First-principles data

Within DFT-PBEsol, AgY in Pm-3m is found to have a mean linear thermal expansion coefficient at 300 K of 13.27 10⁻⁶/K, a mean Grüneisen parameter at 300 K of 1.670, a heat capacity at constant pressure at 300 K of 50.90 J/(mol K) and an entropy at 298.15 K of 93.96 J/(mol K).
Within DFT (r2SCAN), PuNp2Ca3N6 in C2/m is found to have an energy above hull of 0.0 meV/atom, a cohesive energy of 5.41 eV/atom, a states at Fermi level of 0.31 per eV per atom, an unenhanced Sommerfeld coefficient of 8.8 mJ/(mol K²), a density of 8.44 g/cm³ and a formation energy with spin-orbit coupling of -1.521 eV/atom.
Within PET-MAD, harmonic, at constant volume, on a structure that the potential relaxed and DFT didn't, Sr4ON2 in Fd-3m is found to have a harmonic heat capacity at 298 K by a learned potential of 158.2 J/(mol K).
Within DFT (r2SCAN), AlIn2Pd5 in Pbam is found to have an energy above hull of 4 meV/atom, a cohesive energy of 4.28 eV/atom, a states at Fermi level of 0.35 per eV per atom, an unenhanced Sommerfeld coefficient of 6.56 mJ/(mol K²) and a density of 10.28 g/cm³.
Within DFT-PBEsol, wurtzite GeC in P63mc is found to have a mean linear thermal expansion coefficient at 300 K of 3.296 10⁻⁶/K, a mean Grüneisen parameter at 300 K of 0.798, a heat capacity at constant pressure at 300 K of 33.10 J/(mol K) and an entropy at 298.15 K of 29.06 J/(mol K).
RhFeZr2 in Fm-3m was studied in DFT (r2SCAN), where its energy above hull equals 74 meV/atom, its cohesive energy equals 5.81 eV/atom, its states at Fermi level equals 0.47 per eV per atom, its unenhanced Sommerfeld coefficient equals 4.40 mJ/(mol K²) and its density equals 8.25 g/cm³.
Within r2SCAN, harmonic, at constant volume, WV in Pm-3m is found to have a harmonic heat capacity at 298 K by r2SCAN of 45.6 J/(mol K).
Within DFT (r2SCAN), Au4SrBa in Immm is found to have an energy above hull of 8 meV/atom, a cohesive energy of 3.72 eV/atom, a states at Fermi level of 0.28 per eV per atom, an unenhanced Sommerfeld coefficient of 4.02 mJ/(mol K²), a density of 10.41 g/cm³ and a formation energy with spin-orbit coupling of -0.781 eV/atom.
MoGe3S4Se4 in P3m1 was studied in PBEsol+DMFT, where its electronic heat capacity coefficient γ equals 8.64 mJ/(mol K²).
Within DFT (r2SCAN), BaCaGa2 in P4/mmm is found to have an energy above hull of 68 meV/atom, a cohesive energy of 2.89 eV/atom, a states at Fermi level of 0.47 per eV per atom, an unenhanced Sommerfeld coefficient of 4.48 mJ/(mol K²) and a density of 4.56 g/cm³.
Within DFT (r2SCAN), RhPd2Al2 in Cmmm is found to have an energy above hull of 70 meV/atom, a cohesive energy of 5.06 eV/atom, a states at Fermi level of 0.17 per eV per atom, an unenhanced Sommerfeld coefficient of 2.00 mJ/(mol K²) and a density of 8.55 g/cm³.
Co2HfP2 in I4/mmm was studied in PBEsol+DMFT, where its electronic heat capacity coefficient γ equals 16.080 mJ/(mol K²).